[r2SCAN+rVV10 with HSE06 band edges] PtSeTe/tungsten sulfoselenide heterobilayer (remark: this method failed a lab check: barrier for holes): valence-band offset (WSeS minus PtSeTe) = -0.987 eV
[r2SCAN+rVV10 with HSE06 band edges] gallium germanium telluride/indium monoselenide heterobilayer (remark: this method failed a lab check: barrier for holes): valence-band offset (InSe minus GaGeTe) = -1.06 eV
[r2SCAN+rVV10 with HSE06 band edges] CF on PtTeS (remark: this method failed a lab check: barrier for holes): valence-band offset (PtTeS minus CF) = 2.39 eV
[r2SCAN+rVV10 with HSE06 band edges] MoTeSe on CdPSe3 (remark: this method failed a lab check: barrier for holes): valence-band offset (CdPSe3 minus MoTeSe) = -0.492 eV
[r2SCAN+rVV10 with HSE06 band edges] PtSTe on GeS (remark: this method failed a lab check: barrier for holes): valence-band offset (GeS minus PtSTe) = -0.479 eV
[r2SCAN+rVV10 with HSE06 band edges] gallium telluride/Mo0.75W0.25S2 heterobilayer (remark: this method failed a lab check: barrier for holes): valence-band offset (Mo0.75W0.25S2 minus GaTe) = -0.501 eV
[r2SCAN+rVV10 with HSE06 band edges] tin disulfide/zirconium nitride chloride heterobilayer (remark: this method failed a lab check: barrier for holes): valence-band offset (ZrNCl minus SnS2) = -0.006 eV
[r2SCAN+rVV10 with HSE06 band edges] WTeSe/molybdenum ditelluride heterobilayer (remark: this method failed a lab check: barrier for holes): valence-band offset (MoTe2 minus WTeSe) = 0.279 eV
[r2SCAN+rVV10 with HSE06 band edges] MoSTe on InSe (remark: this method failed a lab check: barrier for holes): valence-band offset (InSe minus MoSTe) = -1.654 eV
[r2SCAN+rVV10 with HSE06 band edges] PbFI/tungsten disulfide heterobilayer (remark: this method failed a lab check: barrier for holes): valence-band offset (WS2 minus PbFI) = 1.110 eV
[r2SCAN+rVV10 with HSE06 band edges] WSi2N4/antimonene heterobilayer (remark: this method failed a lab check: barrier for holes): valence-band offset (antimonene minus WSi2N4) = 0.862 eV
[r2SCAN+rVV10 with HSE06 band edges] arsenene/molybdenum disulfide heterobilayer (remark: this method failed a lab check: barrier for holes): valence-band offset (MoS2 minus arsenene) = -0.522 eV